Compound & Space group & System & experimental value & Method & Remark & Electronic heat capacity coefficient γ [mJ/(mol K²)] \\
\hline
NiPdCaP$_2$ & I$\bar{4}$m2 & +2.4% [001] uniaxial strain & - & PBEsol+DMFT & - & 6.345 \\
MoHf$_2$N$_3$ & Immm & - & - & PBEsol+DMFT & - & 5.604 \\
Pd$_5$Mo & P$\bar{6}$2m & - & - & PBEsol+DMFT & - & 14.124 \\
tetragonal CuSrO$_2$ & - & +4.5% [110]/[001] shear strain & - & PBEsol+DMFT & - & 2.752 \\
Fe$_2$BaSb$_2$ & I4/mmm & - & - & PBEsol+DMFT & not the ground state & 27.005 \\
Co2B & I4/mcm & -0.8% biaxial strain in the (001) plane & unstrained Co2B (I4/mcm): Sommerfeld coefficient 13.401 mJ/(mol K²) & PBEsol+DMFT & - & 29.811 \\
Ta$_3$TiSi$_2$ & Fmm2 & - & - & PBEsol+DMFT & - & 9.468 \\
ruthenium(III) oxide (Ru$_2$O$_3$) & C2/m & - & - & PBEsol+DMFT & - & 6.405 \\
Mg3La2Co2 & C2/m & - & - & PBEsol+DMFT & - & 27.349 \\
MoSnS$_3$Te & P3m1 & - & - & PBEsol+DMFT & - & 1.764 \\
Nb2SiC & P63/mmc & - & - & PBEsol+DMFT & - & 3.228 \\
CuTi$_6$Te$_2$ & - & film, in (10$\bar{1}$0) orientation,, slab thickness of about 12 Å, indexed in the ordered cell, Ti atoms nearest the surface replaced with Hf & - & PBEsol+DMFT & - & 40.482 \\
MoTiHf$_2$N$_2$ & Amm2 & - & - & PBEsol+DMFT & - & 7.674 \\
NiFeHf$_6$ & Fmmm & - & - & PBEsol+DMFT & - & 22.008 \\
IrCo$_2$ & P$\bar{6}$m2 & lattice fixed to that of Ru$_2$Ir & - & PBEsol+DMFT & - & 56.82 \\
Ti$_2$CoS$_4$ & C2/m & at 6 GPa & - & PBEsol+DMFT & - & 18.480 \\
NiPt$_2$Rh$_3$ & P3m1 & - & - & PBEsol+DMFT & not the ground state & 42.780 \\
Nb$_2$LaSrO$_6$ & I$\bar{4}$2m & - & - & PBEsol+DMFT & - & 14.24 \\
BaCo2Si & P63/mmc & - & - & PBEsol+DMFT & - & 18.872 \\
NiSr$_2$I & P2$_1$/m & - & - & PBEsol+DMFT & - & 3.764 \\
Al$_4$Cu$_2$PtCo & P4mm & - & - & PBEsol+DMFT & - & 13.888 \\
PtRhMo$_2$ & P4/mmm & - & - & PBEsol+DMFT & - & 7.928 \\
CrRu2 & C2/m & (001) surface, 6.0 Å film & - & PBEsol+DMFT & - & 27.120 \\
NiY & Pm$\bar{3}$m & lattice fixed to that of YPt & - & PBEsol+DMFT & - & 4.506 \\